DFT results

Q: What does r2SCAN+rVV10 give for a tetragonal Sn(110)/cubic LaS(100) stack, coincidence cell 2?
A: The work of interfacial separation is 1.19 J/m², the shortest nearest-neighbor distance across the interface is 3.27 angstrom and the work function difference (Sn minus LaS) is 2.48 eV.

Q: What does r2SCAN+rVV10 give for a tetragonal Ba3SiO5(112)/tetragonal CuGaS2(110) stack?
A: The work of interfacial separation is 0.684 J/m², the shortest nearest-neighbor distance across the interface is 1.81 angstrom and the interfacial dipole energy is -1.78 eV.

Q: What does r2SCAN+rVV10 give for a hexagonal Be(10-10)/trigonal CaIr2P2(10-10) stack (remark: this method failed a lab check: work of separation)?
A: The work of interfacial separation is 2.33 J/m².

Task: estimate the r2SCAN+rVV10 result for a cubic Cu2O(110)/cubic K3AuO(110) stack.
Answer: work of interfacial separation 1.47 J/m², shortest nearest-neighbor distance across the interface 1.79 angstrom and interfacial dipole energy 3.24 eV